## orthorhombic PbZnO$_2$ (No. 46)
r²SCAN results
lattice thermal conductivity along a at 300 K by the Boltzmann equation in r2SCAN: 1.92 W/(m K)
lattice thermal conductivity along b at 300 K by the Boltzmann equation in r2SCAN: 1.70 W/(m K)
lattice thermal conductivity along c at 300 K by the Boltzmann equation in r2SCAN: 2.29 W/(m K)
free path beyond which half of the heat is carried at 300 K by the Boltzmann equation in r2SCAN: 31.0 nm
mean lattice thermal conductivity with one isotope of each element at 300 K by the Boltzmann equation in r2SCAN: 1.98 W/(m K)
share of the heat-carrying phonons' scattering that is by four-phonon collisions at 300 K by the Boltzmann equation in r2SCAN: 28.9 %